Calculated properties

Task: estimate the LDA result for Ni3CdAl2 (P4/mmm).
Answer: near-Fermi-level density of states (DOS, window half-width ≈ 0.2 eV) 0.464 states/eV per atom

Q: What does r²SCAN give for NiIr (Pmma)?
A: The net magnetic moment μ is 0.00 Bohr magnetons per atom.

Q: What does r²SCAN+rVV10 give for CaSn4Te5 (Immm)?
A: The energy above the convex hull is 19 meV atom⁻¹, the atomisation energy per atom is 3.45 eV/atom, the D_calc is 6.00 g/cm3 and the DFT+SOC formation energy is -0.581 eV/atom.

Q: What does r²SCAN give for ZrV (P4/nmm)?
A: The imaginary part of the dielectric constant due to interband transitions at 3 eV is 18 and the imaginary part of the dielectric constant due to interband transitions at 5 eV is 7.9.

Q: What does r²SCAN+rVV10 give for CoHf2Se6 (P-3m1)?
A: The atomic volume is 22.8 Å³ per atom.

Q: What does HSEsol give for a neutral Al-on-Ru antisite in RuCo2PtAl4 (Cmmm) (32-atom cell)?
A: The near-Fermi-level density of states (DOS, window half-width ≈ 0.4 eV) is 0.226 states/eV per atom, the near-E_F spin polarization is 12.07 %, the cell spin magnetic moment is 5.057 Bohr magnetons and the maximum local spin moment is 1.094 Bohr magnetons.

Q: What does HSE06 + spin-orbit coupling give for electron carriers in K2SrBe2F8 (R-3m)?
A: The maximum power factor per unit relaxation time (PF/τ) at 300 K is 3.1 ×10¹⁰ W/(m K² s), the maximum power factor per unit relaxation time (PF/τ) at 600 K is 8.8 ×10¹⁰ W/(m K² s) and the maximum power factor per unit relaxation time (PF/τ) at 900 K is 16 ×10¹⁰ W/(m K² s).

Task: estimate the r²SCAN + spin-orbit coupling result for RhPd8Cu2 (C2/m).
Answer: μ_orb of Cu (spins ∥ b) 0.003 Bohr magnetons

Q: What does HSE06 give for Cr3Pd2 (Fmmm)?
A: The calculated band-gap energy is 0.00 eV.

Task: estimate the r²SCAN result for Am6ZrO12 (R-3) (remark: metallic, and in good metals electrons carry most of the heat).
Answer: Pugh's ratio B/G 2.41, v_l 4.86 km/s, transverse elastic wave velocity v_t 2.51 km/s, average sound speed v_avg 2.81 km/s, Debye temperature θ_D 342 K and theoretical minimum κ_L 0.92 W m-1 K-1

Task: estimate the HSE06 + spin-orbit coupling result for Al0.125Ga0.875As/AlAs on GaAs(001).
Answer: E_v(Al0.125Ga0.875As) - E_v(AlAs) 0.514 eV, calculated E_g(Al0.125Ga0.875As) 1.44 eV and calculated E_g(AlAs) 1.97 eV

Q: What does r²SCAN give for Ti2Rh5Sn (Pbam)?
A: The average energy of a set of vacancies is 2.02 eV.

Task: estimate the r²SCAN+rVV10 result for La6SnAs4 (Cmcm).
Answer: total spin mag. moment incl. SO coupling 0.81 μB per formula unit

Task: estimate the r²SCAN result for YScNi2 (Amm2).
Answer: DOS at E_F 0.74 per eV per atom

Task: estimate the r²SCAN result for Ba2Pd3Sn4Ge (P-4m2).
Answer: imaginary part of the dielectric constant due to interband transitions at 3 eV 9.5 and imaginary part of the dielectric constant due to interband transitions at 5 eV 6.2

Task: estimate the r²SCAN result for Sc4GaGeO (Cmcm).
Answer: scandium 3d occupation number per atom 1.7, occupied Sc 3d band center relative to the Fermi level -2.30 eV, gallium 4s occupation number per atom 1.3, occupied Ga 4s band center relative to the Fermi level -6.49 eV, gallium 4p occupation number per atom 2.9 and occupied Ga 4p band center relative to the Fermi level -1.76 eV

Task: estimate the r²SCAN result for K5NbO4Cl2 (Amm2).
Answer: atomic volume 23.1 Å³ per atom

Q: What does PET-OMat-S (machine-learned potential) give for Ti3Ta2AlC2 (P3m1)?
A: The atomic volume is 14.5 Å³ per atom.

Task: estimate the HSE06 result for the N_{O}-Zn_{Cu} associate in cuprite (cuprous oxide).
Answer: binding energy E_b (positive if bound) for Fermi level at the valence band maximum 0.27 eV, binding energy E_b (positive if bound) for Fermi level in the middle of the gap 0.93 eV, binding energy E_b (positive if bound) for Fermi level at the conduction band minimum 0.26 eV and binding energy E_b (positive if bound) for neutral pair from neutral constituents 1.69 eV

Q: What does r²SCAN give for ZrCrAl4 (Pmma)?
A: The net magnetic moment μ is 0.00 Bohr magnetons per atom.

Task: estimate the r²SCAN + spin-orbit coupling result for electron carriers in w-boron arsenide.
Answer: maximum power factor per unit relaxation time (PF/τ) at 300 K 33 ×10¹⁰ W/(m K² s), maximum power factor per unit relaxation time (PF/τ) at 600 K 100 ×10¹⁰ W/(m K² s) and maximum power factor per unit relaxation time (PF/τ) at 900 K 190 ×10¹⁰ W/(m K² s)

Q: What does r²SCAN+rVV10 give for C18H16N4O (C2/c)?
A: The electron density-of-states effective mass is 11 m₀, the 300 K effective density of conduction-band states N_C is 9.7e+20 cm⁻³, the energy distance from the lowest conduction band to the next is 0.00 eV, the hole effective mass m_h* is 3.6 m₀, the valence-band density-of-states effective mass is 8.6 m₀ and the hole effective density of states (Nv) at 300 K is 6.4e+20 cm⁻³.

Task: estimate the r²SCAN result for MgZn3Sb3 (R-3).
Answer: rigidity modulus 16.1 GPa, modulus of elasticity 42.8 GPa, Poisson's ratio 0.33, D_calc 5.70 g/cm3, K 41.0 GPa and universal elastic anisotropy index 0.47

Task: estimate the HSE06 result for LaAlSi (P-6m2).
Answer: frequency of the lowest Γ-point optical mode (negative values denote imaginary frequencies) 89.99 cm^-1

Q: What does r²SCAN give for ScF3 (scandium fluoride) (Pm-3m)?
A: The electron Fröhlich coupling constant is 7.23, the α_h is 10.9 and the mean longitudinal optical phonon energy is 67 meV.

Q: What does PBEsol give for SrCu2GeS4 (I-42m)?
A: The bulk modulus B is 62 GPa.

Task: estimate the HSE06 result for La5Sn3P (P63/mcm).
Answer: calculated electronic band gap E_g with SOC included 0.00 eV

Q: What does BLYP give for YAlF6 (Fm-3m) (-1.5% biaxial strain in the (001) plane)?
A: The frequency of the lowest Γ-point optical mode (negative values denote imaginary frequencies) is -62.89 cm^-1, the orientationally averaged electronic relative permittivity ε_r,∞ is 1.938, the long-wavelength refractive index n_∞ averaged over polarisation directions is 1.392 and the double refraction (n_e − n_o) is 0.003.

Q: What does r²SCAN+rVV10 give for P21/m V2O5(001) on R-3 CrI3(0001)?
A: The interface separation energy is 0.20 J/m^2, the shortest interfacial contact distance is 3.22 Å and the dipole-induced potential shift at the interface is 1.31 eV.

Task: estimate the r²SCAN+rVV10 result for cotunnite-type barium iodide.
Answer: CBM effective mass 0.57 m₀

Q: What does r²SCAN give for Sc2MgRu (P4/mmm)?
A: The elastic stiffness C11 is 190 GPa, the elastic stiffness C12 is 30.7 GPa, the elastic stiffness C13 is 50.4 GPa, the elastic stiffness C33 is 74.3 GPa, the elastic stiffness C44 is 54.6 GPa and the elastic stiffness C66 is 22.1 GPa.

Q: What does vdW-DF give for Ni10PbSiAs2 (I4/mmm) (remark: doubtful: it includes the strain energy of another functional's geometry)?
A: The ΔH_f is 0.03 eV/atom.